Calculated properties

PBEsol+DMFT predicts that ScNi (space group Pm-3m, no. 221) has a Sommerfeld coefficient γ of 3.458 mJ/(mol K²).

PBEsol+DMFT predicts that Ni<sub>2</sub>AgGa<sub>2</sub> (space group P-3m1, no. 164) (with the lattice vectors of Pt<sub>2</sub>AgGa<sub>2</sub>) has a Sommerfeld coefficient γ of 8.650 mJ/(mol K²).

PBEsol+DMFT predicts that HfCo<sub>2</sub>Ga<sub>5</sub> (space group I4/mmm, no. 139) has a Sommerfeld coefficient γ of 14.328 mJ/(mol K²).

PBEsol+DMFT gives Fe<sub>2</sub>Co<sub>5</sub> (space group Immm, no. 71) a Sommerfeld coefficient γ of 80.15 mJ/(mol K²).

PBEsol+DMFT gives NaFeP (space group P4/nmm) a Sommerfeld coefficient γ of 3.696 mJ/(mol K²).

PBEsol+DMFT predicts that Y<sub>6</sub>FeBi<sub>2</sub> (space group P-62m, no. 189) (with the lattice vectors of Y<sub>6</sub>FeSb<sub>2</sub>) has a Sommerfeld coefficient γ of 26.001 mJ/(mol K²).

PBEsol+DMFT gives NbRh<sub>2</sub>Cu (space group P4/mmm, no. 123) a Sommerfeld coefficient γ of 2.304 mJ/(mol K²).

PBEsol+DMFT predicts that HfTiB4 (space group P6/mmm) has a Sommerfeld coefficient γ of 1.716 mJ/(mol K²).

PBEsol+DMFT gives TaNbGe (space group Fmmm, no. 69) (uniaxial strain ε = -2% along [001]) a Sommerfeld coefficient γ of 4.230 mJ/(mol K²).

PBEsol+DMFT predicts that TiZnGa (space group P6<sub>3</sub>/mmc, no. 194) has a Sommerfeld coefficient γ of 3.969 mJ/(mol K²).

PBEsol+DMFT gives Hf<sub>2</sub>Ti<sub>2</sub>P<sub>5</sub> (space group C2/m, no. 12) a Sommerfeld coefficient γ of 7.029 mJ/(mol K²).

PBEsol+DMFT predicts that Pd<sub>2</sub>Ni (space group I4/mmm, no. 139) (uniaxial strain ε = +3% along [001]) has a Sommerfeld coefficient γ of 33.69 mJ/(mol K²).

PBEsol+DMFT gives La<sub>3</sub>Rh<sub>2</sub>CdGa<sub>2</sub> (space group Amm2, no. 38) (with the lattice vectors of La<sub>3</sub>Rh<sub>2</sub>InGa<sub>2</sub>) a Sommerfeld coefficient γ of 13.888 mJ/(mol K²).

PBEsol+DMFT predicts that ZrTiVN<sub>3</sub> (space group P3m1, no. 156) (-4.5% (11-20) biaxial strain) has a Sommerfeld coefficient γ of 14.550 mJ/(mol K²).

PBEsol+DMFT gives MnCo<sub>2</sub>Al<sub>2</sub>Ga<sub>2</sub> (space group P4mm, no. 99) (superlattice with a 1 + 1 repeat) a Sommerfeld coefficient γ of 36.512 mJ/(mol K²).

PBEsol+DMFT gives Ni<sub>2</sub>Co<sub>7</sub> (space group Immm, no. 71) a Sommerfeld coefficient γ of 141.57 mJ/(mol K²).

PBEsol+DMFT gives MoTiSe<sub>2</sub>Te<sub>2</sub> (space group P2/m, no. 10) a Sommerfeld coefficient γ of 12.768 mJ/(mol K²).

PBEsol+DMFT predicts that NiS2 (space group P63mc) (-3.6% uniaxial strain along [11-20]) has a Sommerfeld coefficient γ of 3.081 mJ/(mol K²).

PBEsol+DMFT gives MnH2 (space group I4/mmm) (pressure: 5 GPa) (remark: not the ground state) a Sommerfeld coefficient γ of 25.248 mJ/(mol K²).

PBEsol+DMFT gives Sc<sub>5</sub>Co<sub>4</sub>Pt (space group P4/mmm, no. 123) a Sommerfeld coefficient γ of 29.05 mJ/(mol K²).

PBEsol+DMFT predicts that a (10-10) film of Zr6CuAs2 (about 13 Å thick (on the ordered crystal's own axes), with Hf for the outermost Zr) has a Sommerfeld coefficient γ of 15.642 mJ/(mol K²).

PBEsol+DMFT gives RuFeIr<sub>3</sub> (space group C2/m, no. 12) a Sommerfeld coefficient γ of 25.620 mJ/(mol K²).

PBEsol+DMFT gives VPtPdCu (space group F-43m, no. 216) a Sommerfeld coefficient γ of 18.348 mJ/(mol K²).

PBEsol+DMFT gives Ta<sub>2</sub>NbAsP<sub>2</sub> (space group Amm2, no. 38) a Sommerfeld coefficient γ of 2.472 mJ/(mol K²).